First-principles data

Compound	Space group	Functional	Result
hexagonal Al₅Si	P6̄2m, hexagonal	DFT (r2SCAN)	unit cell volume (Z = 1) 93.56 Å³; volume per atom 15.59 Å³
Ti3TaTl2C2	P3m1	DFT (r2SCAN)	volume of the unit cell (Z = 1) 122.9 Å³; volume per atom 15.36 Å³
CsCl-type TiRu	-	optB86b-vdW	cell volume V 28.67 Å³; number of atoms in the cell 2
monoclinic Ba₃HgCrO₆	C2/c, monoclinic	PBE+U	cell volume (Z = 4) 722.0 Å³
orthorhombic Ge₃SiO₈	Immm, orthorhombic	DFT (PBE)	cell volume V 224.6 Å³; number of formula units Z 2
monoclinic BaCu₂F₇	C2/c, monoclinic	DFT (r2SCAN)	cell volume (Z = 4) 508.8 Å³
sc arsenic	-	DFT (PBE)	cell volume (1 atom) 20.37 Å³; volume per atom 20.37 Å³
AuBO2	P3m1	DFT (PBEsol)	unit-cell volume (4 atoms) 38.97 Å³
Ti2Co2Cu2GaIn	P-4m2	DFT (r2SCAN)	unit cell volume 107.7 Å³; number of atoms in the cell 8
tetragonal PtPdSn₄	P4/mmm, tetragonal	DFT (PBEsol)	unit cell volume (Z = 1) 134.0 Å³; volume per atom 22.33 Å³
orthorhombic TaNbP₂	Imm2, orthorhombic	PET-MAD-S 1.6 (machine-learned potential)	unit cell volume 126.9 Å³; number of formula units Z 2
orthorhombic Al₂SiN₃	Pmn2₁, orthorhombic	DFT (r2SCAN)	unit cell volume 267.1 Å³; number of atoms in the cell 24
monoclinic Ti₂Mo₉Cu	C2/m, monoclinic	DFT (PBEsol)	unit-cell volume (24 atoms) 359.9 Å³
orthorhombic Rh₂CdIn₃	Fmmm, orthorhombic	mBEEF	unit-cell volume 502.2 Å³; number of formula units Z 4
orthorhombic CsAuS	Cmcm, orthorhombic	DFT (r2SCAN)	unit-cell volume 407.6 Å³; number of atoms in the cell 12
orthorhombic Ca₄SeTe₃	Cmmm, orthorhombic	DFT (r2SCAN)	volume of the conventional unit cell 493.7 Å³; number of atoms in the cell 16
Hf3Ga2	P4/mbm	MS-B86bl	unit cell volume (Z = 2) 189.8 Å³
hexagonal KZr₃Sb₅	P6/mmm, hexagonal	DFT (r2SCAN)	unit cell volume 288.1 Å³; number of formula units Z 1; volume per atom 32.01 Å³
Sc3HfIr12	P4/mmm	DFT (r2SCAN)	unit-cell volume (16 atoms) 241.8 Å³; volume per atom 15.11 Å³
orthorhombic GaAlNBi	Pmn2₁, orthorhombic	optB88-vdW	unit cell volume (Z = 2) 166.3 Å³
cubic titanium trialuminide	-	EAM (force field)	volume of the conventional unit cell (4 atoms) 66.45 Å³
monoclinic KPd(SO₄)₂	C2/m, monoclinic	DFT (r2SCAN)	cell volume V (24 atoms) 339.6 Å³
trigonal Cd₃ZnSeTe₃	P3m1, trigonal	DFT (LDA)	unit-cell volume 237.5 Å³; number of formula units Z 1
cubic HfPdAuAl	F4̄3m, cubic	MACE-MPA-0 (machine-learned potential)	unit-cell volume 276.5 Å³; number of atoms in the cell 16